{"compound": "intermetallic Li7Pb2", "space_group": "P-3m1", "method": "DFT (r2SCAN)", "volume of the conventional unit cell (9 atoms) [Å³]": 166.1, "volume per atom [Å³]": 18.46}
{"compound": "intermetallic Sc3Zr3MnBi2", "space_group": "P-62m", "method": "DFT (r2SCAN)", "cell volume V [Å³]": 211.0, "number of formula units Z": 1}
{"compound": "UNCl", "space_group": "P4/nmm", "method": "DFT-PBEsol", "unit-cell volume [Å³]": 101.2, "number of formula units Z": 2, "volume per atom [Å³]": 16.87}
{"compound": "yttrium bromide (YBr3)", "space_group": "R-3", "method": "r²SCAN+rVV10", "cell volume V (hexagonal axes, 24 atoms) [Å³]": 821.0}